First-principles data

DFT-r2SCAN run on AlTi4Se8 [F-43m] finished: V_zz(Al) = -0.01 ×10²¹ V/m², V_zz(Ti) = 1.91 ×10²¹ V/m², electric field gradient asymmetry η at the titanium nucleus = 0.02, magnitude of the Ti quadrupole coupling constant = 11.4 MHz, highest nuclear quadrupole resonance frequency of titanium = 2.45 MHz